Computed values

crystal & functional & work of separation [J/m²] & shortest distance across [Å] & contact potential [eV] \\
\hline
Pm-3m HfRu(100) on Fm-3m Au(100), fit 2 & r²SCAN+rVV10 & 4.00 & 2.73 & -0.844 \\